AgCu2PS4 (010) on top of CuSbS2 (001) by r²SCAN+rVV10 → work of separation 0.726 J/m², shortest distance across 2.28 Å, interface dipole 0.0226 eV
BaB2GeO6 (space group R-3) by PBEsol → long-wavelength refractive index (mean over directions) 1.827, birefringence (extraordinary less ordinary index) -0.111
C8H22CeCl3O3 (space group P-1) by r²SCAN+rVV10 → energy above hull 51 meV/atom, cohesive energy 4.16 eV/atom, density 1.83 g/cm³
La3BeTiS7 (space group P63) by r2SCAN → net magnetic moment 0.00 μB/atom
LaMg2 (space group P6/mmm) by r2SCAN → field gradient Vzz (La) 18.2 ×10²¹ V/m², field gradient's asymmetry (La) 0.00, quadrupole coupling size (La) 90.7 MHz, highest NQR line (La) 19.4 MHz, field gradient Vzz (Mg) 0.73 ×10²¹ V/m², field gradient's asymmetry (Mg) 0.00
amorphous Ga40O60, substitutional Ge on the Ga site (Ge(Ga)), site-averaged by HSE06 (remark: this method failed its lab check; a learned potential made the glass; often metastable) → transition level above valence band (+1/0) 3.99 eV, transition level below conduction band (+1/0) -0.24 eV
GaAs0.3125Sb0.6875/Al0.3125Ga0.6875Sb on GaSb(001) by HSE06 with spin–orbit coupling → electron barrier from the first layer into the second 0.599 eV, hole barrier from the first layer into the second 0.084 eV, calculated first layer's gap 0.300 eV, calculated second layer's gap 0.984 eV
KRb5Cu2Br4 (space group C2/m), same cell size and shape as KRb5Au2Br4 by DD-PBE0+SOC → calculated smallest direct gap 3.613 eV
Li4ScPu3Se8 (space group R-3m) by r2SCAN → net magnetic moment 0.94 μB/atom
RbK2LaBr6 (space group R3), (0001) plane strained biaxially by -1% by PBEsol → lowest optical phonon at the zone centre (negative if imaginary) 32.68 cm⁻¹, mean electronic relative permittivity 2.735, long-wavelength refractive index (mean over directions) 1.654, birefringence (extraordinary less ordinary index) 0.001
MgHgS2 (space group P3m1), (10-10) surface, ending in MgS over HgS, from the bulk band edges by r2SCAN → surface electron affinity 4.70 eV
Ba3Sr4Sn4 (space group Immm) by r2SCAN → mean electron effective mass 0.45 m_e